DFT results

* Ga3NAs2 [P3m1, #156]: PET-OMat-S (machine-learned potential) (remark: without LO-TO splitting) highest zone-center phonon 535 cm⁻¹
* RhPd2Ag2O6 [C2/m, #12]: hybrid DFT (HSE06) sizes of the largest moments within atomic spheres (Pd) 0.32 μB
* CrAg2F5 [Immm, #71]: r2SCAN+U bulk over shear modulus 3.08, longitudinal sound speed 4.24 km/s, transverse sound speed 2.02 km/s, mean sound speed 2.27 km/s, Debye temperature 284 K, minimum lattice thermal conductivity 0.81 W/(m K)
* TaNbRhIr [I-4m2]: DFT (r2SCAN) plasma frequency 6.87 eV, rms Fermi velocity 6.48 ×10⁵ m/s, resistivity times mean free path 7.18 ×10⁻¹⁶ Ω m², lowest plasma frequency 5.61 eV, highest plasma frequency 7.42 eV, resistivity times mean free path along best axis 6.21 ×10⁻¹⁶ Ω m²
* CdNaAs [Pnma, #62], Cd vacancy (V(Cd)): r2SCAN with HSE06 band edges transition level above valence band (0/-1) 0.02 eV, transition level below conduction band (0/-1) 0.22 eV, transition level above valence band (-1/-2) 0.08 eV, transition level below conduction band (-1/-2) 0.16 eV
* Ga2AgSrSi [Imm2, #44]: DFT (r2SCAN) states at the Fermi level 0.22 per eV per atom
* FeLa2Te4 [Immm, #71]: r2SCAN+rVV10 volume 29 Å³ per atom
* TcPuBa2O6 [Fm-3m, #225]: hybrid DFT (HSE06) calculated band gap 2.7 eV
* GaCuTeS [Cc, #9]: DFT (r2SCAN) r2SCAN gap without the coupling 0.92 eV
* CuPt2Ti [I4/mmm, #139]: DFT (r2SCAN) plasma frequency 4.84 eV, rms Fermi velocity 5.45 ×10⁵ m/s, resistivity times mean free path 12.2 ×10⁻¹⁶ Ω m², lowest plasma frequency 3.98 eV, highest plasma frequency 6.21 eV, resistivity times mean free path along best axis 7.31 ×10⁻¹⁶ Ω m²
* TaNdCa2O6(10-2) surface [P2_1, #4]: DFT (r2SCAN) surface energy 1.3 J/m²
* NpTl2Cs3Cl9 [P-3m1, #164], 237Np Mössbauer spectrum: DFT (r2SCAN) isomer shift against NpAl2 (Np) -4 mm/s